DFT results

melt-quenched amorphous Al$_2$O$_3$-SiO$_2$-Ta$_2$O$_5$ (molar ratio 31.7:62.1:6.2) was studied in r2SCAN meta-GGA (remark: a learned potential made the glass), where its calculated E$_g$ including tail states equals 4.089 eV.

Within r2SCAN meta-GGA, melt-quenched amorphous Si$_{0.45}$Al$_{0.34}$Y$_{0.21}$O$_{1.43}$N$_{0.2}$ (remark: a learned potential made the glass) is found to have a calculated E$_g$ including tail states of 3.834 eV.